First-principles data

PBEsol+DMFT gives Ir3RhAl4 (I4/mmm) a coefficient of the T-linear term in the electronic heat capacity of 6.032 mJ/(mol K²).